DFT results

Within r2SCAN, Sr2Cu3ZnAs4 (#115) is found to have an As 4p PDOS per atom integrated over occupied states of 4.3 and an occupied As 4p band center relative to the Fermi level of -3.50 eV.